DFT results

[r2SCAN] AgAu4Ge [Amm2]: ratio of absorption cross-section to particle volume for a small sphere suspended in water at wavelengths of 400 to 700 nm = 19 μm²/μm³, ratio of absorption cross-section to particle volume for a small sphere suspended in water at wavelengths of 700 to 1350 nm = 2.7 μm²/μm³
[HSE06] AuAgLa₂O₄ [P-1, #2], 1 + 1 superlattice: ΔE_f = -2.29 eV atom⁻¹